{"formula": "Sc2Pd3Si", "sg": "P63/mmc", "xc": "r²SCAN", "interband ε2 (3 eV)": 12, "interband ε2 (5 eV)": 6.2}
{"formula": "AlPd3Zn2", "sg": "P-3m1", "xc": "r²SCAN", "interband ε2 (3 eV)": 6.1, "interband ε2 (5 eV)": 8.1}